Computed values

Q: What does PBEsol give for Ca2Cu2Cr2TeS5 (space group #6)?
A: The θ_D from elastic constants is 332.6 K.

Q: What does HSE06 give for MoNiSi(010) surface (space group #62) (film thickness 9.0 Å) (remark: doubtful: it includes the strain energy of another functional's geometry)?
A: The surface energy γ is 2.80 J m-2.

Q: What does r2SCAN give for Ac2TiP2N6 (space group #166)?
A: The ΔH_f is -1.37 eV atom⁻¹.

Q: What does r²SCAN+rVV10 give for Mo(110)/NaTaO3(010)?
A: The interfacial separation is 2.35 angstrom.